| compound | space group | theory | binding energy of the direct exciton with the ions' screening [eV] | radius of the direct exciton with the ions' screening [Å] |
|---|---|---|---|---|
| orthorhombic TiSnO$_{4}$ | No. 35 | Pollmann-Büttner model on r2SCAN+rVV10, with the ions' screening | 0.0346 | 7.2 |